Simulation summary

According to r2SCAN, InCrSe2 in R3m has a Cr NQCC (absolute value) of 3.47 MHz and a highest ν_NQR(Cr) of 1.73 MHz.
In experiments on PaF5 (tetragonal, I-42d), the density is 6.28 g/cm³. At the r2SCAN+rVV10 level, protactinium pentafluoride in I4/m shows an energy above the ground-state hull of 63 meV atom⁻¹, an atomisation energy per atom of 5.86 eV/atom, a ρ_calc of 6.00 g/cm3 and a formation energy per atom including spin-orbit coupling of -4.001 eV/atom.